First-principles data

LaY12In3 (space group P4/mmm) by r²SCAN => cell volume (16 atoms) 486.2 Å³
Ni4AuAgIn6 (space group P2/m) by PET-OMat-S (machine-learned potential) => cell volume 233.4 Å³, number of formula units Z 1
Tl2S (space group No. 164) by HSE06+D3 => cell volume (3 atoms) 86.85 Å³, volume per atom 28.95 Å³
monoclinic Nb6C5 by r²SCAN => cell volume (22 atoms) 267.5 Å³, volume per atom 12.16 Å³
LaFe2Si2 (space group No. 139) by HISS => cell volume (10 atoms) 159.9 Å³, volume per atom 15.99 Å³
CdZnSb2 (space group No. 11) by r²SCAN => cell volume (8 atoms) 236.1 Å³, volume per atom 29.51 Å³
orthorhombic EuF3 by r²SCAN => cell volume 203.5 Å³, number of formula units Z 4, volume per atom 12.72 Å³
Ge4Se3S (space group No. 8) by rev-vdW-DF2 => cell volume 405.6 Å³, number of atoms in the cell 16, volume per atom 25.35 Å³
Ba5MgTe5S (space group Cm) by r²SCAN => cell volume (24 atoms) 953.8 Å³
Zn3Hg3Se2S4 (space group No. 8) by HSE => cell volume 573.7 Å³, number of formula units Z 2
In2AlAs3 (space group No. 119) by MACE-MPA-0 (machine-learned potential) => cell volume (12 atoms) 328.7 Å³
Ga2Al3As3Sb2 (space group No. 44) by Hartree-Fock => cell volume 525.6 Å³, number of formula units Z 2, volume per atom 26.28 Å³